First-principles data

crystal & space group & theory & result \\
\hline
GaCu3 & Pm-3m & PET-OMAD-S (machine-learned potential) & unit cell volume 48.02 Å³; number of atoms in the cell 4 \\
rock-salt SnSe & - & r2SCAN & unit cell volume 217.6 Å³; number of atoms in the cell 8 \\
Pd5ScSe & P4/mmm & r2SCAN & unit cell volume 115.0 Å³; number of formula units Z 1 \\
Bi2La4O & I4/mmm & r2SCAN+rVV10 & cell volume 415.8 Å³; number of formula units Z 2; volume per atom 29.70 Å³ \\
GaV & Cmmm & r2SCAN-L & cell volume V 55.19 Å³; number of formula units Z 2 \\
scheelite-type MoPbO4 & - & PBE0 & cell volume (24 atoms) 363.1 Å³ \\
NbHfO4 & P-4m2 & PBEsol & cell volume 63.22 Å³; number of atoms in the cell 6 \\
Eu2MgH6 & P-3m1 & r2SCAN & volume of the conventional unit cell 102.1 Å³; number of formula units Z 1; volume per atom 11.34 Å³ \\
TiO2 & C2221 & PBE & unit-cell volume (Z = 8) 591.4 Å³; volume per atom 24.64 Å³ \\
ordered Ti0.5Hf0.5N & R-3m & PBEsol & cell volume V (hexagonal axes, 12 atoms) 124.5 Å³ \\
PaCuSi & P63/mmc & r2SCAN & volume of the unit cell (Z = 2) 109.4 Å³; volume per atom 18.24 Å³ \\
InAl2Sc3Y2N8 & Pmm2 & r2SCAN & volume of the unit cell 187.2 Å³; number of formula units Z 1 \\